HgRa3Ge2O8 [P-3m1] by DFT (r2SCAN) → effective mass of conduction electrons within the a–b plane 0.34 mₑ, electron effective mass along the c axis 0.44 mₑ
ordered RuSe0.5S1.5 [P2_1] by DFT (r2SCAN) → electron effective mass at 4° from [101] 0.36 mₑ, electron effective mass along the b axis 0.37 mₑ, electron effective mass at 4° from [10−1] 0.39 mₑ
SnZn2GeN4 [Pmn2_1] by DFT (r2SCAN) → electron m* (∥ a) 0.14 mₑ, electron effective mass along the c axis 0.14 mₑ, electron effective mass along the b axis 0.16 mₑ